r2SCAN+rVV10 run on ISSb [Pnma, #62] finished: density of states effective mass for electrons = 1.6 m₀, NC (300 K) = 5.1e+19 cm^-3, splitting between the lowest and second-lowest conduction bands = 0.00 eV, effective hole mass = 0.91 m₀, density of states effective mass of holes = 2.2 m₀, effective density of states in the valence band at 300 K = 8.2e+19 cm^-3
r2SCAN+rVV10 run on C16H12Cd3N2O16 [P-1, #2] finished: density of states effective mass for electrons = 4.9 m₀, NC (300 K) = 2.7e+20 cm^-3, splitting between the lowest and second-lowest conduction bands = 0.32 eV, effective hole mass = 5.3 m₀, density of states effective mass of holes = 5.8 m₀, effective density of states in the valence band at 300 K = 3.5e+20 cm^-3
r2SCAN+rVV10 run on C4H8Br2CdO4Pb2 [P-1, #2] finished: density of states effective mass for electrons = 2.0 m₀, NC (300 K) = 7.2e+19 cm^-3, splitting between the lowest and second-lowest conduction bands = 0.34 eV, effective hole mass = 3.5 m₀, density of states effective mass of holes = 5.6 m₀, effective density of states in the valence band at 300 K = 3.3e+20 cm^-3
DFT-r2SCAN run on Ag2HgF4 [Imma] finished: density of states effective mass for electrons = 0.44 m₀, NC (300 K) = 7.4e+18 cm^-3, splitting between the lowest and second-lowest conduction bands = 3.43 eV, effective hole mass = 5.6 m₀, density of states effective mass of holes = 9.3 m₀, effective density of states in the valence band at 300 K = 7.1e+20 cm^-3
DFT-r2SCAN run on AlCs2F6 [Fm-3m, #225] finished: density of states effective mass for electrons = 27 m₀, NC (300 K) = 3.6e+21 cm^-3, density of states effective mass of holes = 29 m₀, effective density of states in the valence band at 300 K = 3.9e+21 cm^-3, energy offset ΔE to the next same-spin valence band = 0.00 eV, absolute energy difference between the majority- and minority-spin VBMs = 0.33 eV
DFT-r2SCAN run on Cs2F6IRb [P-1, #2] finished: density of states effective mass for electrons = 3.3 m₀, NC (300 K) = 1.5e+20 cm^-3, splitting between the lowest and second-lowest conduction bands = 0.13 eV, effective hole mass = 7.4 m₀, density of states effective mass of holes = 9.2 m₀, effective density of states in the valence band at 300 K = 7e+20 cm^-3
r2SCAN+U run on NaV2O4 [Pmmn] finished: density of states effective mass for electrons = 2.3 m₀, NC (300 K) = 8.8e+19 cm^-3, energy offset of the next same-spin conduction band = 0.00 eV, energy separation to the opposite-spin conduction band minimum = 0.81 eV, effective hole mass = 1.7 m₀, density of states effective mass of holes = 1.4 m₀
r2SCAN+rVV10 run on Ge2Hg3K2S8 [Aea2, #41] finished: density of states effective mass for electrons = 0.42 m₀, NC (300 K) = 6.8e+18 cm^-3, splitting between the lowest and second-lowest conduction bands = 0.45 eV, effective hole mass = 0.86 m₀, density of states effective mass of holes = 0.81 m₀, effective density of states in the valence band at 300 K = 1.8e+19 cm^-3